DFT results

| crystal | space group | system | theory | remark | result |
|---|---|---|---|---|---|
| Ba<sub>5</sub>OSe<sub>4</sub> | I4 | - | r2SCAN+rVV10 | - | 1D u<sub>rms</sub>(Ba) at 0 K 0.043 Å; 1D u<sub>rms</sub>(O) at 0 K 0.087 Å; 1D u<sub>rms</sub>(Se) at 0 K 0.046 Å |
| La<sub>4</sub>CoNi<sub>3</sub> | Pmm2 | - | r2SCAN meta-GGA | - | unscreened plasma frequency 2.88 eV; root-mean-square Fermi velocity 3.16 ×10⁵ m/s; product of resistivity and mean free path 20.4 ×10⁻¹⁶ Ω m²; smallest intraband plasma frequency 2.07 eV; max. plasma freq. 3.29 eV; resistivity–mean free path product along the best axis 16.4 ×10⁻¹⁶ Ω m² |
| Sc2SeS | R3m | - | DFT (PBEsol) | - | cell volume per atom 18.6 Å3/atom |
| MgPtAu<sub>4</sub> | C2/c | - | r2SCAN meta-GGA | - | unscreened plasma frequency 6.10 eV; root-mean-square Fermi velocity 8.40 ×10⁵ m/s; product of resistivity and mean free path 11.7 ×10⁻¹⁶ Ω m²; smallest intraband plasma frequency 5.59 eV; max. plasma freq. 6.40 eV; resistivity–mean free path product along the best axis 10.4 ×10⁻¹⁶ Ω m² |
| Ga2(TeO3)3·3H2O | R3c | - | r2SCAN + spin-orbit coupling | - | r2SCAN band gap with spin-orbit coupling 4.35 eV |
| α-SnO | P4/nmm | - | r2SCAN+rVV10 | - | α<sub>c</sub>(300 K) 28.0 ×10⁻⁶ K⁻¹ |
| amorphous Si-N-O (40 at.% N and 20 at.% O, balance Si) | - | Sc on the Si site, mean of the individual site values | HSE06 hybrid DFT | this method failed its lab check in oxides; a learned potential made the glass; the carrier often lies away from the defect | (0/−) acceptor level above the valence band 0.93 eV; (0/−) acceptor level below the conduction band 3.75 eV |
| BaSn<sub>2</sub>Te<sub>4</sub> | I422 | - | r2SCAN+rVV10 | - | unscreened Drude plasma frequency ħω_p 3.16 eV; unscreened plasma energy (minimum over polarisation directions) 2.20 eV; first (lowest) plasmon energy 1.29 eV; extent of the optically clear region above the plasmon energy 0.00 eV; α<sub>s</sub> (opaque sample) 64 %; visible light transmittance of a 10 nm film 43 % |
| C<sub>17</sub>H<sub>15</sub>BrN<sub>2</sub>O<sub>2</sub> | P-1 | - | r2SCAN+rVV10 | - | nearest-neighbour C–H distance 1.08 Å; nearest-neighbour C–O distance 1.22 Å; nearest-neighbour C–N distance 1.27 Å; d<sub>NN</sub>(C–C) 1.39 Å; nearest-neighbour C–Br distance 1.90 Å |
| Mn<sub>4</sub>Cu<sub>2</sub>Ga<sub>2</sub>N | P4/mmm | - | r2SCAN meta-GGA | - | magnitude of C<sub>Q</sub>(Ga) 12.5 MHz; highest Ga NQR frequency 6.56 MHz; EFG tensor eigenvalue V<sub>zz</sub> for N -0.64 ×10²¹ V/m²; EFG asymmetry parameter η at the N site 0.17; magnitude of C<sub>Q</sub>(N) 0.317 MHz; highest N NQR frequency 0.251 MHz |
| Ga<sub>4</sub>V<sub>2</sub>O<sub>9</sub> | P-3c1 | - | r2SCAN+U | - | EFG tensor eigenvalue V<sub>zz</sub> for V 9.05 ×10²¹ V/m²; EFG asymmetry parameter η at the V site 0.01; magnitude of C<sub>Q</sub>(V) 11.4 MHz; highest V NQR frequency 2.44 MHz |
| SrZnAl | C2/m | - | r2SCAN meta-GGA | - | absorption cross section per unit volume of a small sphere in water from 400 to 700 nm 17 μm²/μm³; absorption cross section per unit volume of a small sphere in water from 700 to 1350 nm 5.2 μm²/μm³ |